Computed values

Crystal  Space group  Functional  Result
Ru6BSi2  P-62m  SevenNet-0 (machine-learned potential)  volume of the unit cell (9 atoms) 112.7 Å³; volume per atom 12.52 Å³
HfTiWSn  P4mm  hybrid DFT (HSE06)  unit cell volume 73.88 Å³; number of formula units Z 1
KBC  P-6m2  mBEEF  volume of the unit cell (Z = 1) 35.11 Å³
Ca4N2Se  Cmcm  PET-OMat-S (machine-learned potential)  cell volume V (28 atoms) 562.1 Å³; volume per atom 20.07 Å³
NdMnO3  Pnma  r2SCAN+U  unit cell volume 241.6 Å³; number of formula units Z 4
Zn-Sc-Ni compound ZnSc2Ni  P4/mmm  PET-OMat-S (machine-learned potential)  unit cell volume 69.05 Å³; number of formula units Z 1
C5H4INO  Pna2_1  r2SCAN+rVV10  unit cell volume (48 atoms) 615.4 Å³
La-Cu-Al-Ga compound LaCuAl2Ga  I4mm  DFT (PBEsol)  cell volume 188.6 Å³; number of formula units Z 2
Hf2GeSeS4  R-3m  DFT (r2SCAN)  cell volume (hexagonal axes) 1134 Å³; number of formula units Z 6
La5Ge3 (lanthanum germanide)  P6_3/mcm  DFT (r2SCAN)  volume of the conventional unit cell 491.2 Å³; number of atoms in the cell 16
Na3AlF6 (sodium hexafluoroaluminate)  R3  DFT (r2SCAN)  volume of the unit cell (hexagonal axes, 30 atoms) 357.0 Å³; volume per atom 11.90 Å³
La2Gd2Cu2ZrTiO12  P2_1  r2SCAN+U  unit-cell volume 500.0 Å³; number of atoms in the cell 40
Ge5Te6  C2/m  DFT (r2SCAN)  cell volume V (22 atoms) 605.9 Å³
Hf2Cu2Zn15  R-3m  DFT (r2SCAN)  conventional cell volume (hexagonal axes, 57 atoms) 814.5 Å³
Cd8Se5STe2  F222  DFT (PBEsol)  unit cell volume 1477 Å³; number of formula units Z 4; volume per atom 23.08 Å³
TaSbO5  Pm  PET-MAD-S 1.6 (machine-learned potential)  volume of the conventional unit cell 95.96 Å³; number of atoms in the cell 7